sodium manganese selenide (Na2MnSe2) (space group Ibam, orthorhombic); r²SCAN+rVV10 shifted to the HSE06 gap; refractive index at 589 nm for light polarized along a 2.32; nb(589 nm) 2.24; nc(589 nm) 2.39
AgMnAs2O7 (space group C2, monoclinic); r²SCAN+U shifted to the HSE06 gap; refractive index at 589 nm in a direction 14° from the a axis 2.20; nb(589 nm) 2.09; refractive index (589 nm, 23° from c) 2.36
Ni3(PO4)2 (space group Cmce, orthorhombic); r²SCAN+U shifted to the HSE06 gap; refractive index at 589 nm for light polarized along a 1.86; nb(589 nm) 1.84; nc(589 nm) 1.85
strontium calcium niobium oxide (Sr3CaNb2O9) (space group P2_1/c, monoclinic); r²SCAN shifted to the HSE06 gap; refractive index at 589 nm in a direction 9° from the a axis 2.04; nb(589 nm) 2.08; index of refraction at 589 nm almost perpendicular to the ab-plane 2.08
manganese gallium sulfide (MnGa2S4) (space group Pm, monoclinic); r²SCAN shifted to the HSE06 gap; refractive index (589 nm, 37° from c) 2.45; nb(589 nm) 2.46; refractive index at 589 nm in a direction 37° from the a axis 2.48
YNbON2 (space group P1, triclinic); r²SCAN shifted to the HSE06 gap; refractive index at 589 nm in a direction 38° from the a axis 2.84; index of refraction at 589 nm along a principal axis tilted 42° from b 3.06; refractive index (589 nm, 15° from c) 3.19
FrSeO2F (space group P2_1/m, monoclinic); r²SCAN shifted to the HSE06 gap; refractive index (589 nm, 23° from c) 1.57; refractive index at 589 nm in a direction 39° from the a axis 1.65; nb(589 nm) 1.73
CsYGeS3 (space group P2_1/m, monoclinic); r²SCAN+rVV10 shifted to the HSE06 gap; refractive index (589 nm, 10° from c) 2.35; refractive index at 589 nm in a direction 32° from the a axis 2.63; nb(589 nm) 3.10
C18H30CdN4O6S2 (space group P-1, triclinic); r²SCAN+rVV10 shifted to the HSE06 gap; refractive index at 589 nm in a direction 29° from the a axis 1.59; index of refraction at 589 nm along a principal axis tilted 17° from b 1.78; refractive index (589 nm, 50° from c) 1.84
Fe15O16 (space group C2/m); r²SCAN+U shifted to the HSE06 gap; refractive index at 589 nm in a direction 4° from the a axis 2.28; nb(589 nm) 2.29; index of refraction at 589 nm almost perpendicular to the ab-plane 2.56
thallium magnesium neptunium bromide (TlMgNpBr6) (space group P-31c, trigonal); r²SCAN+rVV10 shifted to the HSE06 gap; no(589 nm) 1.87; nc(589 nm) 1.83
Fe3O2F2 (space group Pmma, orthorhombic); r²SCAN+U shifted to the HSE06 gap; refractive index at 589 nm for light polarized along a 1.98; nb(589 nm) 1.89; nc(589 nm) 1.91
AgBiSBr2 (space group Cmcm, orthorhombic); r²SCAN shifted to the HSE06 gap with spin–orbit coupling; refractive index at 589 nm for light polarized along a 3.50; nb(589 nm) 3.19; nc(589 nm) 3.23
RhPBr2 (space group P3m1, trigonal); r²SCAN+rVV10 shifted to the HSE06 gap; no(589 nm) 3.13; nc(589 nm) 2.99
calcium neptunium technetium oxide (CaNpTcO6) (space group P-31c, trigonal); r²SCAN shifted to the HSE06 gap; no(589 nm) 2.72; nc(589 nm) 2.09
NaV(SO4)2 (space group C2/m, monoclinic); r²SCAN+U shifted to the HSE06 gap; refractive index at 589 nm in a direction 13° from the a axis 1.65; refractive index (589 nm, 13° from c) 1.70; nb(589 nm) 1.71